C₉H₁₀BF₃N₃P (P2₁) | r2SCAN with spin–orbit coupling | valence spin splitting 0.00 meV | conduction spin splitting 0.00 meV
Sn₂PaK₃O₆ (P3̄m1) | r2SCAN with spin–orbit coupling | valence spin splitting 0.00 meV | valence spin splitting coefficient α 0.00 eV Å | conduction spin splitting 0.00 meV | conduction spin splitting coefficient α 0.00 eV Å
Tl₃PO₃S (P6₃) | r2SCAN with spin–orbit coupling | valence spin splitting 29 meV | conduction spin splitting 7 meV | conduction spin splitting coefficient α 0.19 eV Å
beryllium sulfide (BeS) (P4₂/mnm) | r2SCAN with spin–orbit coupling | valence spin splitting 0.00 meV | valence spin splitting coefficient α 0.00 eV Å | conduction spin splitting 0.00 meV | conduction spin splitting coefficient α 0.00 eV Å
Hg₃Rb₂Cl₈ (C2/m) | r2SCAN with spin–orbit coupling | valence spin splitting 0.00 meV | valence spin splitting coefficient α 0.00 eV Å | conduction spin splitting 0.00 meV | conduction spin splitting coefficient α 0.00 eV Å
strontium stannate (SrSnO₃) (P2₁/c) | r2SCAN with spin–orbit coupling | valence spin splitting 0.00 meV | valence spin splitting coefficient α 0.00 eV Å | conduction spin splitting 0.00 meV | conduction spin splitting coefficient α 0.00 eV Å
TlRbCsCl₃ (P2₁/m) | r2SCAN with spin–orbit coupling | valence spin splitting 0.00 meV | valence spin splitting coefficient α 0.00 eV Å | conduction spin splitting 0.00 meV | conduction spin splitting coefficient α 0.00 eV Å
CdSiAsP (Cc) | r2SCAN with spin–orbit coupling | valence spin splitting 7 meV | valence spin splitting coefficient α 0.23 eV Å | conduction spin splitting 0.00 meV | conduction spin splitting coefficient α 0.10 eV Å
PaBi₂Rb₃O₉ (P3̄m1) | r2SCAN with spin–orbit coupling | valence spin splitting 0.00 meV | valence spin splitting coefficient α 0.00 eV Å | conduction spin splitting 0.00 meV | conduction spin splitting coefficient α 0.00 eV Å
Rb₂PF₆Cl (C2/m) | r2SCAN with spin–orbit coupling | valence spin splitting 0.00 meV | valence spin splitting coefficient α 0.00 eV Å | conduction spin splitting 0.00 meV | conduction spin splitting coefficient α 0.00 eV Å
Al₂CaGe₂O₈ (P3̄) | r2SCAN with spin–orbit coupling | valence spin splitting 0.00 meV | valence spin splitting coefficient α 0.00 eV Å | conduction spin splitting 0.00 meV | conduction spin splitting coefficient α 0.00 eV Å
AgNaKBr₃ (P2₁/m) | r2SCAN with spin–orbit coupling | valence spin splitting 0.00 meV | valence spin splitting coefficient α 0.00 eV Å | conduction spin splitting 0.00 meV | conduction spin splitting coefficient α 0.00 eV Å
Li₂U₃O₁₅P₂ (I4₁/amd) | r2SCAN with spin–orbit coupling | valence spin splitting 0.00 meV | valence spin splitting coefficient α 0.00 eV Å | conduction spin splitting 0.00 meV | conduction spin splitting coefficient α 0.00 eV Å
SrZrTeO6 (P-31c) | r2SCAN with spin–orbit coupling | valence spin splitting 0.00 meV | valence spin splitting coefficient α 0.00 eV Å | conduction spin splitting 0.00 meV | conduction spin splitting coefficient α 0.00 eV Å
NaCuZrCl6 (P-31c) | r2SCAN with spin–orbit coupling | valence spin splitting 0.00 meV | valence spin splitting coefficient α 0.00 eV Å | conduction spin splitting 0.00 meV | conduction spin splitting coefficient α 0.00 eV Å
chlorine (Cl) (Cmce) | r2SCAN with spin–orbit coupling | valence spin splitting 0.00 meV | valence spin splitting coefficient α 0.00 eV Å | conduction spin splitting 0.00 meV | conduction spin splitting coefficient α 0.00 eV Å